Computed values

Task: estimate the HSE result for melt-quenched amorphous Si–Mg–O–N (32.8 at.% Si, 5.8 at.% Mg, 41.1 at.% O and 20.2 at.% N) (remark: a learned potential made the glass).
Answer: calculated E<sub>g</sub> (with band tails) 4.574 eV